Compound & Symmetry & Method & Result \\
\hline
cubic spinel zinc germanate & Fd-3m & DFT-PBEsol & unit-cell volume 579.0 Å³; number of atoms in the cell 56; volume per atom 10.34 Å³ \\
CaAl$_2$ZrO$_6$ & I-42m & MACE-MPA-0+D3(BJ) (machine-learned potential) & unit-cell volume 197.2 Å³; number of atoms in the cell 20; volume per atom 9.860 Å³ \\
orthorhombic platinum silicide & Pnma & vdW-DF-C09 & unit cell volume 121.4 Å³; number of formula units Z 4 \\
Rb$_2$SbF$_5$ (rubidium pentafluoroantimonate) & I4mm & DFT-r2SCAN & cell volume 327.5 Å³; number of formula units Z 2 \\